Simulation summary

Q: What does r2SCAN+rVV10 give for a sheet of HfZrTaS6 (-1.2% in-plane biaxial strain)?
A: The density of states within about 0.2 eV of the Fermi level is 0.308 states/eV per atom.

Task: estimate the r2SCAN result for FePd15Bi4 (No. 123).
Answer: mean Bader charge (Fe) 0.82 e, mean Bader charge (Pd) -0.23 e and mean Bader charge (Bi) 0.66 e

Q: What does r2SCAN give for RhAu2In2Bi2 (No. 12)?
A: The resistivity times mean free path along worst axis is 24.8 ×10⁻¹⁶ Ω m².

Task: estimate the r2SCAN result for ZnFe2GeN4 (Pmn21).
Answer: magnetic moment 0.0 μB per atom